Calculated properties

WC gives Au2WTi3 (space group P4/mmm, tetragonal) (remark: doubtful; another spin order may be lower) a magnetic moment of 0.91 μB per formula unit. DD-RSH-CAM gives zircon-type gadolinium vanadate (remark: other calculations of this phase find no net moment) a magnetic moment of 7.00 μB per formula unit.